Computed values

## francisite-type ErCu3O2(SeO3)2Cl
r²SCAN+U results
main component V_zz of the EFG tensor at Se: -35.6 ×10²¹ V/m²
EFG asymmetry (Se): 0.02
main component V_zz of the EFG tensor at Cl: -5.19 ×10²¹ V/m²
EFG asymmetry (Cl): 0.07
magnitude of the Cl quadrupole coupling constant: 10.2 MHz
highest ν_NQR(Cl): 5.13 MHz

## ScAu2Zn2 (space group P21/m)
r2SCAN results
main component V_zz of the EFG tensor at Sc: -1.04 ×10²¹ V/m²
EFG asymmetry (Sc): 0.75
magnitude of the Sc quadrupole coupling constant: 5.54 MHz
highest ν_NQR(Sc): 1.12 MHz